DFT results

formula  space group  case  theory  remark  result
Mg4SeSTe2  Aem2  -  optPBE-vdW  -  transverse acoustic velocity vT in polycrystalline form 2.171 km/s; Debye temperature (elastic) 235.2 K
Sr2MgBi2  Cmc21  holes  HSE06 + spin-orbit coupling  -  S at carrier concentration 1e+18 cm⁻³ and T = 900 K 19 μV/K; S at carrier concentration 1e+19 cm⁻³ and T = 900 K 336 μV/K; S at carrier concentration 1e+20 cm⁻³ and T = 900 K 183 μV/K; S at carrier concentration 1e+21 cm⁻³ and T = 900 K 53 μV/K
Pm-3m NiAl(110) on R-3m Ge4As2Te7(0001)  -  -  r2SCAN+rVV10  this method failed a lab check: work of separation  work of separation W_sep 0.93 J m-2
Ba2MnIrO6  Fm-3m  -  r2SCAN+U  -  highest ν_NQR(O) 1.65 MHz